First-principles data

According to r²SCAN+U and HSE06, MgSnVF6 (P-31c) has an electronic dielectric constant of 2.56, an ε_ion of 10.7, a n of 1.60, a linear birefringence of 0.013, an optical reflectivity at photon energies below E_g of 0.053 and a clamped-ion polarisability of 10.3 Å³ per formula unit.
According to HSE, VBr3 (P-1) has an electronic dielectric constant of 4.32, a n of 2.08, a linear birefringence of 0.263, an optical reflectivity at photon energies below E_g of 0.123 and a clamped-ion polarisability of 13.8 Å³ per formula unit.